Zr5Pb3Se (space group P63/mcm) by DFT-r2SCAN → total magnetic moment 0.00 μB per formula unit
tricobalt tetraoxide (Co3O4) (space group Fd-3m, cubic) by rev-vdW-DF2 (remark: in its own antiferromagnetic order) → total magnetic moment 0.00 μB per formula unit
Ac4Bi3Po (space group Pm-3m, cubic) by r²SCAN+rVV10 → total magnetic moment 0.00 μB per formula unit
MnRhP (space group Pnma) by DFT-PBE → total magnetic moment 3.07 μB per formula unit
2H-vanadium(IV) sulfide (space group P6_3/mmc, hexagonal) by r²SCAN+D3(BJ)+SOC (remark: other calculations of this phase find no net moment) → total magnetic moment 0.96 μB per formula unit
Zr2Fe2GeSi (space group Pmn21) by DFT-r2SCAN → total magnetic moment 4.11 μB per formula unit
MnCu5 (space group C2/m, monoclinic) by DFT-r2SCAN → total magnetic moment 4.12 μB per formula unit
strontium iron arsenide (SrFe2As2) (space group I4/mmm, tetragonal) by r²SCAN+rVV10 (remark: in its own antiferromagnetic order) → total magnetic moment 0.00 μB per formula unit
VFeB (space group Pnma, orthorhombic) by DFT-r2SCAN → total magnetic moment 1.9 μB per formula unit
NiCu (space group Pm-3m, cubic) by LDA (VWN) → total magnetic moment 0.11 μB per formula unit
Sc2CoIr (space group P4/mmm, tetragonal) by DFT-r2SCAN → total magnetic moment 0.00 μB per formula unit
Ba3Ge2Bi3(OH)3 (space group C2/m, monoclinic) by r²SCAN+rVV10 → total magnetic moment 0.00 μB per formula unit
Mn2Ni4Au2N (space group I4/mmm, tetragonal) by OFR2 (remark: not the ground state) → total magnetic moment 8.53 μB per formula unit
CsGdS2 (space group R-3m, rhombohedral) by r²SCAN+rVV10 → total magnetic moment 0.00 μB per formula unit
USb2 (space group P4/nmm) by r²SCAN+rVV10 → total magnetic moment 0.00 μB per formula unit
Na3CuF4 (space group C2) by r²SCAN+rVV10 → total magnetic moment 0.00 μB per formula unit
MgMnTeO6 (space group P312, trigonal) by r²SCAN+U → total magnetic moment 0.00 μB per formula unit
alpha-titanium nitride iodide by r²SCAN+rVV10 → total magnetic moment 0.00 μB per formula unit
RbReCl6 (space group R-3, rhombohedral) by r²SCAN+D3(BJ)-ATM → total magnetic moment 2.0 μB per formula unit
ZrAgIn (space group F-43m, cubic) by DFT-r2SCAN → total magnetic moment 0.00 μB per formula unit
CaRh2B2 (space group Fddd, orthorhombic) by DFT-r2SCAN → total magnetic moment 0.00 μB per formula unit
CsLi2CeCl6 (space group R-3, rhombohedral) by r²SCAN+SOC → total magnetic moment 0.99 μB per formula unit
BaGe2O4 (space group Cmmm) by DFT-r2SCAN → total magnetic moment 0.00 μB per formula unit
MgCo4Zn3 (space group P4/mmm, tetragonal) by DFT-r2SCAN (remark: another spin order may be lower) → total magnetic moment 6.41 μB per formula unit
CaRhGe (space group P4/nmm) by DFT-PBEsol → total magnetic moment 0.00 μB per formula unit
LaCrSe3 (space group Pnma, orthorhombic) by DFT-HSE06 (remark: other calculations of this phase find no net moment) → total magnetic moment 3.0 μB per formula unit
potassium hexafluoroiridate(V) (KIrF6) (space group R-3m, rhombohedral) by LAK (remark: another spin order may be lower) → total magnetic moment 2.0 μB per formula unit
SrPtAs2O5 (space group C2/c, monoclinic) by DFT-r2SCAN → total magnetic moment 0.00 μB per formula unit
W3VS7Se (space group P3m1, trigonal) by DFT (LDA) → total magnetic moment 0.38 μB per formula unit
Sc3ZnC (space group Pm-3m, cubic) by DFT (LDA) → total magnetic moment 0.88 μB per formula unit
Tl2IrF6 (space group P-3m1) by DFT-r2SCAN → total magnetic moment 0.00 μB per formula unit
V2FePt3 (space group Cmmm, orthorhombic) by DFT-r2SCAN (remark: not the ground state) → total magnetic moment 2.85 μB per formula unit